{"compound": "NaPbCrCl6", "space_group": "P-31c, No. 163", "method": "r²SCAN+U+rVV10", "total spin moment per formula unit [μB]": 3.00}
{"compound": "CdIn", "space_group": "P4/mmm, No. 123", "method": "DFT (r2SCAN)", "total magnetic moment [μB per formula unit]": 0.00}
{"compound": "Cd3Zn2TeSe4", "space_group": "C2, No. 5", "method": "r²SCAN+rVV10", "total spin moment per formula unit [μB]": 0.00}
{"compound": "Tl4V2O7", "space_group": "P-3m1, No. 164", "method": "DFT (r2SCAN)", "net magnetic moment [μB per formula unit]": 0.00}
{"compound": "Ag2FeGeSe4", "space_group": "Pmn21, No. 31", "method": "optB88-vdW", "remark": "not the ground state", "total magnetic moment [μB/formula unit]": 3.94}
{"compound": "ZnSi2O5", "space_group": "Cccm, No. 66", "method": "DFT (r2SCAN)", "net moment per formula unit [μB]": 0.00}
{"compound": "Ni5Si3", "space_group": "Pbam, No. 55", "method": "DFT (r2SCAN)", "magnetic moment per formula unit [μB]": 0.00}
{"compound": "Cs3Li2UCl9", "space_group": "P-3m1, No. 164", "method": "r²SCAN+U", "net moment [μB/formula unit]": 2.00}